{"formula": "1T-Nb2CS2", "xc": "r²SCAN+rVV10", "unit cell volume (Z = 1) [Å³]": 80.45}
{"formula": "HfTiS4", "sg": "Cmmm", "xc": "PET-MAD-S 1.6 (machine-learned potential)", "unit cell volume (12 atoms) [Å³]": 251.8}
{"formula": "Mg4Ga4PN3", "sg": "I4mm", "xc": "BEEF-vdW", "unit cell volume [Å³]": 362.2, "number of atoms in the cell": 24, "volume per atom [Å³]": 15.09}
{"formula": "Li2AgAuO2", "sg": "Fmmm", "xc": "PBEsol", "unit cell volume [Å³]": 628.9, "number of atoms in the cell": 48, "volume per atom [Å³]": 13.10}
{"formula": "CsFeSiO4", "sg": "P31c", "xc": "r²SCAN+U", "unit cell volume [Å³]": 241.1, "number of formula units Z": 2}
{"formula": "CdZnTe2", "sg": "Cm", "xc": "r2SCAN", "unit cell volume [Å³]": 507.9, "number of formula units Z": 4, "volume per atom [Å³]": 31.74}
{"formula": "Lu2SiAt2", "sg": "R-3m", "xc": "r²SCAN+rVV10", "unit cell volume (hexagonal axes) [Å³]": 478.1, "number of formula units Z": 3, "volume per atom [Å³]": 31.87}
{"formula": "Cs2KScF6", "sg": "Fm-3m", "xc": "r2SCAN", "unit cell volume (Z = 4) [Å³]": 772.4}
{"formula": "TiSn3S4Se4", "sg": "P3m1", "xc": "rVV10", "unit cell volume [Å³]": 295.6, "number of atoms in the cell": 12}
{"formula": "C15 HfW2", "sg": "Fd-3m", "xc": "r2SCAN", "unit cell volume [Å³]": 436.5, "number of formula units Z": 8, "volume per atom [Å³]": 18.19}
{"formula": "AgCd2GaTe4", "sg": "I-42m", "xc": "MS1", "unit cell volume (16 atoms) [Å³]": 522.4}
{"formula": "ScZn2SbS5O", "sg": "P1", "xc": "MACE-MPA-0 (machine-learned potential)", "unit cell volume (Z = 1) [Å³]": 191.6}